* InGa2Sb3 (space group C2221): r2SCAN-L D(E) averaged from about 0.4 eV below to about 0.4 eV above E_F 0.433 states/eV per atom
* EuPt4In (space group F-43m): r2SCAN D(E) averaged from about 0.4 eV below to about 0.4 eV above E_F 1.399 states/eV per atom, spin polarization near E_F 74.57 %, maximum site-projected spin moment 6.719 μ_B
* Mo2CSi (space group P-6m2, no. 187), neutral point defect H_i, 36-atom cell: r2SCAN+SOC D(E) averaged from about 0.4 eV below to about 0.4 eV above E_F 0.410 states/eV per atom
* MgCu6Al (space group P-6m2), neutral Cu vacancy (site 1 of 2), 24-atom cell: r2SCAN D(E) averaged from about 0.4 eV below to about 0.4 eV above E_F 0.264 states/eV per atom
* ordered Ba0.25Ca0.75ZnGe (space group C2/m, no. 12): r2SCAN+SOC D(E) averaged from about 0.4 eV below to about 0.4 eV above E_F 0.195 states/eV per atom
* Pt3Al (space group P4/mbm), Sc substituting for Pt (site 3 of 3), 1 in 24: PBEsol D(E) averaged from about 0.4 eV below to about 0.4 eV above E_F 0.437 states/eV per atom
* Ti4CuNiAl6 (space group P-3m1, no. 164): PBEsol D(E) averaged from about 0.4 eV below to about 0.4 eV above E_F 0.863 states/eV per atom, spin polarization near E_F -6.77 %, G_Hill 94.75 GPa, Hill-averaged Young's modulus 228.8 GPa, maximum site-projected spin moment 0.425 μ_B, energy of mixing ΔE_mix (reference states: Ti2NiAl3 and Ti2CuAl3, both in space group P63/mmc) -1.525 meV/atom
* Sc6SnGeS4 (space group C2/m), +2% uniaxial strain along [010]: LDA D(E) averaged from about 0.4 eV below to about 0.4 eV above E_F 0.556 states/eV per atom
* CrWCo10 (space group Cm, no. 8): r2SCAN (remark: doubtful) D(E) averaged from about 0.4 eV below to about 0.4 eV above E_F 0.902 states/eV per atom, spin polarization near E_F -40.98 %, maximum site-projected spin moment 2.113 μ_B
* IrRhGe4 (space group Fddd, no. 70): MS1 D(E) averaged from about 0.4 eV below to about 0.4 eV above E_F 0.386 states/eV per atom
* GeSi4C (space group P3m1, no. 156): rev-vdW-DF2 D(E) averaged from about 0.4 eV below to about 0.4 eV above E_F 0.250 states/eV per atom
* InBi2Se4 (space group Pbam), on the lattice of InBi2S4: HSE06 D(E) averaged from about 0.4 eV below to about 0.4 eV above E_F 0.317 states/eV per atom